Calculated properties

formula	symmetry	system	theory	remark	result	lab value
NaCu(SO4)2	C2/m	-	r²SCAN	-	net magnetization 0.00 μB per atom	-
Cr2BaO4	Pmmn, No. 59	-	r²SCAN+U	without LO-TO splitting	highest optical phonon frequency at Γ 653 cm^-1	-
MgAl2B6	P6/mmm	-	AM05	-	volume per atom 8.6 A^3/atom	-
antimonselite (antimony selenide)	-	-	PBEsol	-	calculated band-gap energy 0.77 eV	band gap 1.2 eV (orthorhombic, 0 K, approximate)
TaS2	R-3m	-	r²SCAN+rVV10	-	layer thickness between outermost atomic planes 3.04 angstrom; relaxation strain of the exfoliated layer 0.0 %; interlayer d-spacing of the bulk 6.03 angstrom; minimum interatomic separation between neighbouring layers 3.51 angstrom	-
GaMgF5	C2221, No. 20	fluorine interstitial (F_i), in the growth that favours it most	r²SCAN with HSE06 band edges	-	formation energy (E_F = E_g/2) 1.83 eV	-
Cs3I2F	Cmcm	-	r²SCAN+rVV10	-	electric field gradient V_zz at F -0.129 ×10²¹ V/m²; asymmetry parameter of the electric field gradient at F 0.92	-
CsNaPo	P4/nmm	(100) surface, 10.7 Å film	LDA	-	calculated band-gap energy 1.51 eV	-